Crystal & Space group & System & Functional & Remark & Result \\
\hline
InGa7AsP7 & Pmm2 & close pair & evGW@r2SCAN & - & theoretical widest gap near the Fermi level 1.933 eV; theoretical gap between filled and empty levels 1.933 eV \\
rhombohedral Ni$_3$S$_2$(10-11)/MgCu2-type ZrW$_2$(111) junction & - & - & r2SCAN+rVV10 & - & work of separation 3.78 J/m²; shortest distance across 2.37 Å; contact potential -0.26 eV \\
WRu$_3$Al$_2$ & P4/mmm, #123 & - & PBEsol+DMFT & - & largest lasting moment of a d shell in the paramagnet 0.071 μB; largest instantaneous moment of a d shell 1.476 μB; mass enhancement of the quasiparticles 1.088 \\
monoclinic Li$_3$In$_2$(PO$_4$)$_3$ & - & - & r²SCAN & - & mean Bader charge (Li) 0.91 e; mean Bader charge (In) 2.12 e; mean Bader charge (P) 3.89 e; mean Bader charge (O) -1.55 e \\
YGa$_3$ & R-3m, #166 & - & r²SCAN & - & lattice constant a 6.210 Å; lattice constant c 27.46 Å; density 6.477 g/cm³; mean distance to the nearest neighbour 2.783 Å; shortest distance between two atoms 2.614 Å \\
In$_4$HgTe$_3$ & P2/c, #13 & - & r²SCAN & - & lattice constant a 7.673 Å; lattice constant b 8.799 Å; lattice constant c 7.540 Å; density 7.199 g/cm³; mean distance to the nearest neighbour 3.071 Å; β of the conventional cell 109.1 ° \\
AgAl$_5$Te$_8$ & P-42m, #111 & - & r2SCAN+rVV10 & - & nearest neighbours (Al–Te) 2.60 Å; nearest neighbours (Ag–Te) 2.76 Å \\
BiZnO$_3$ & R3, #146 & - & r²SCAN & signs depend on the cell's orientation & ions' part of the Pockels coefficient (r51) 2.51 pm/V; ions' part of the Pockels coefficient (r41) -3.64 pm/V; ions' part of the Pockels coefficient (r11) -1.71 pm/V; ions' part of the Pockels coefficient (r33) -3.71 pm/V; ions' part of the Pockels coefficient (r22) -0.02 pm/V; ions' part of the Pockels coefficient (r13) -1.25 pm/V \\
TiO3 & R-3m & - & r²SCAN & doubtful & density of states within about 0.4 eV of the Fermi level 0.419 states/eV per atom; largest spin moment on one atom 0.719 μB \\
W$_2$TeSe$_3$ & P-6m2, #187 & - & r2SCAN+rVV10 & - & shear modulus 36.8 GPa; Young's modulus 88.4 GPa; Poisson ratio 0.20; density 9.29 g/cm³; hydrostatic bulk modulus 38.2 GPa; universal anisotropy index 3.9 \\
InAl$_3$N$_2$Sb$_2$ & Cm, #8 & - & r²SCAN & - & mean distance from the Sb site to its 4 nearest neighbours 2.934 Å \\
Ti$_3$PtN & I4/mcm, #140 & - & r²SCAN & - & states at the Fermi level 0.48 per eV per atom \\